First-principles data

r²SCAN run on CaCu2Pb2Sc (space group #164), +1.5% (0001) biaxial strain finished: length of lattice vector a = 4.571 Å, c lattice constant = 7.393 Å, crystal density = 7.778 g/cm³, mean nearest-neighbour distance = 2.825 Å, shortest bond length from Ca to its first coordination sphere = 3.306 Å, longest Ca bond length in the first coordination shell = 3.696 Å
r²SCAN run on Ga3Ni2Sc3 (space group #189) finished: Ni quadrupolar coupling constant CQ (absolute value) = 24.3 MHz, highest nuclear quadrupole resonance frequency of nickel = 12.1 MHz, electric field gradient Vzz at Ga = -7.18 ×10²¹ V/m², EFG asymmetry (Ga) = 0.45, Ga quadrupolar coupling constant CQ (absolute value) = 29.7 MHz, highest nuclear quadrupole resonance frequency of gallium = 15.3 MHz
r²SCAN run on AsIn3P2 (space group #9) finished: G-modulus = 32 GPa, Young's modulus = 83 GPa
r²SCAN+U run on FeO7P2 (space group #4) finished: band gap pressure coefficient = -8.9 meV/GPa, computed ∂Eg/∂(ln V) = 0.50 eV, computed aV (lowest direct gap) = 2.28 eV, volume scaling exponent of the magnetic moment = 0.21, modulus of hydrostatic compression = 56.0 GPa
r²SCAN+rVV10 run on a-Ta–Si–Te–O (19.3 at.% Ta, 9 at.% Si, 1.8 at.% Te and 69.9 at.% O) (remark: a learned potential made the glass; this method failed its lab check; its conductivities tend to be low) finished: Allen-Feldman thermal conductivity at 600 K = 0.721 W m⁻¹ K⁻¹
HSE06 with r²SCAN's spin-orbit shift run on PtS2/PtSSe bilayer finished: computed Eg(PtSSe) = 2.111 eV, computed Eg(PtS2) = 2.621 eV
r²SCAN+rVV10 on a learned potential's paths run on rhombohedral Sb2Se3, vacancy-mediated Sb self-diffusion, ion charge: 3, path: the easiest finished: migration energy = 1.04 eV
r²SCAN run on CrNaS4Sn (space group #6) finished: largest sphere-integrated spin magnetisation = 2.77 μB
r²SCAN run on Co5Nb (space group #216), at p = 6 GPa finished: near-Fermi-level density of states (DOS, window half-width ≈ 0.2 eV) = 1.144 states/eV per atom, spin polarization P close to the Fermi level = -59.74 %, largest on-site spin moment = 1.748 μB
r²SCAN+rVV10 with HSE06 band edges run on ZrSSe on HfSe2 (remark: this method failed a lab check: barrier for holes) finished: valence band discontinuity ΔEv (positive if higher in HfSe2) = 0.433 eV
r²SCAN + SOC run on Ba3GeO5 (space group P-43m), holes finished: maximum power factor per unit relaxation time (PF/τ) at 300 K = 63 ×10¹⁰ W/(m K² s), maximum power factor per unit relaxation time (PF/τ) at 600 K = 100 ×10¹⁰ W/(m K² s), maximum power factor per unit relaxation time (PF/τ) at 900 K = 120 ×10¹⁰ W/(m K² s)
GGA-PBEsol run on AgAl3Co2 (space group #123) finished: frequency of the lowest Γ-point optical mode (negative values denote imaginary frequencies) = 76.55 cm-1, phonon resistivity ρph perpendicular to c at T = 300 K = 12.21 uOhm cm, phonon-limited resistivity along the c axis at 300 K = 9.814 uOhm cm, total EPC strength λ = 0.193, electron mean free path λ (300 K) = 15.79 nm
revPBE run on EuO (space group Fm-3m) finished: longitudinal velocity of sound = 4.46 km/s, transverse sound speed cT = 2.65 km/s, Debye temperature = 341 K [experimental value: Debye temperature = 350 K]
HSE run on Hf3In2N4 (space group #164) finished: mean atomic volume = 13.5 Å3/atom
r²SCAN run on LuAu3 (space group Pmmn) finished: interband ε2 at 3 eV = 7.4, interband ε2 at 5 eV = 6.9
r²SCAN run on Pd15Sn4Y (space group #123) finished: DOS at EF with SOC = 0.13 per eV per atom
GGA-PBEsol run on ZrHf3CN3 (space group Amm2) finished: mean atomic volume = 11.7 Å3/atom
r²SCAN run on InTi3 (space group #139) finished: Ti 3d PDOS per atom integrated over occupied states = 2.9, occupied Ti 3d band center relative to the Fermi level = -1.17 eV, In 5s PDOS per atom integrated over occupied states = 1.2, occupied In 5s band center relative to the Fermi level = -6.34 eV, In 5p PDOS per atom integrated over occupied states = 2.8, occupied In 5p band center relative to the Fermi level = -2.49 eV
PBEsol+DMFT at 600 K with a fixed double counting, paramagnetic run on Nb2Te3 (space group #12) finished: DMFT spectral gap in the paramagnetic state = 0.0 eV, m*/m_DFT from DMFT = 1.11, Sommerfeld coefficient γ per formula unit from DMFT = 6.4 mJ/(mol K²), maximum DMFT instantaneous local moment √⟨m_z²⟩ = 1.75 μB, max. long-lived local moment mz (DMFT, PM phase) = 0.14 μB
AM05 run on CoLa2Ni (space group #164), 1/1 superlattice finished: near-Fermi-level density of states (DOS, window half-width ≈ 0.4 eV) = 0.801 states/eV per atom
SevenNet-0 (machine-learned potential) run on InGa3N4 (space group P-43m) finished: mean atomic volume = 12.8 Å3/atom
r²SCAN run on Mg2CoZn3 (space group R-3m) (remark: metallic, and in good metals electrons carry most of the heat) finished: Pugh ratio (K/G) = 1.38, longitudinal wave speed cL = 5.33 km/s, transverse sound velocity = 3.24 km/s, mean sound speed = 3.58 km/s, Debye temperature = 431 K, minimum lattice thermal conductivity κ_min = 1.1 W m⁻¹ K⁻¹
r²SCAN+rVV10 run on C4H6DyFO6(110) slab (space group #12), outermost layer O, subsurface DyHO, from the bulk band edges (remark: 4f levels left out) finished: surface electron affinity (EA) = 2.34 eV
r²SCAN+rVV10 run on bertrandite (Be4H2O9Si2) finished: isotropic shear modulus = 79.9 GPa, polycrystalline elastic modulus E = 177 GPa, polycrystalline Poisson's ratio ν = 0.107, elastic stiffness coefficient c11 = 220 GPa, elastic stiffness coefficient c12 = 5.3 GPa, elastic stiffness coefficient c13 = 24.3 GPa